ZrAgZnSn in Pmmm; DFT-r2SCAN; elastic stiffness constant C11: 172 GPa; elastic stiffness constant C12: 89.0 GPa; elastic stiffness constant C13: 67.2 GPa; elastic stiffness constant C22: 172 GPa; elastic stiffness constant C23: 71.4 GPa; elastic stiffness constant C33: 147 GPa
Au6Mn2Rh in C2/m; DFT-r2SCAN; elastic stiffness constant C46: 3.3 GPa
Ca2ZnMnO5 in Cmc21; r2SCAN+U; elastic stiffness constant C11: 257 GPa; elastic stiffness constant C12: 45.8 GPa; elastic stiffness constant C13: 53.2 GPa; elastic stiffness constant C22: 180 GPa; elastic stiffness constant C23: 81.0 GPa; elastic stiffness constant C33: 132 GPa
Fe2O12P3Sn in R-3c; r2SCAN+U; elastic stiffness constant C11: 221 GPa; elastic stiffness constant C12: 101 GPa; elastic stiffness constant C13: 88.3 GPa; elastic stiffness constant C33: 213 GPa; elastic stiffness constant C44: 46.8 GPa; elastic stiffness constant C14: 1.8 GPa
akimotoite (magnesium metasilicate) in R-3; DFT-r2SCAN; elastic stiffness constant C15: 27.9 GPa
caesium thiocyanate in Pnma; r2SCAN+rVV10; elastic stiffness constant C44: 3.3 GPa; elastic stiffness constant C55: 9.9 GPa; elastic stiffness constant C66: 4.1 GPa
Ba2Ca3Pd2 in C2/m; DFT-r2SCAN; elastic stiffness constant C44: 14.0 GPa; elastic stiffness constant C55: 9.2 GPa; elastic stiffness constant C66: 15.7 GPa; elastic stiffness constant C15: 2.3 GPa; elastic stiffness constant C25: -0.4 GPa; elastic stiffness constant C35: 5.3 GPa
CuSeSrTe2Y in Cmcm; r2SCAN+rVV10; elastic stiffness constant C44: 24.0 GPa; elastic stiffness constant C55: 26.9 GPa; elastic stiffness constant C66: 40.5 GPa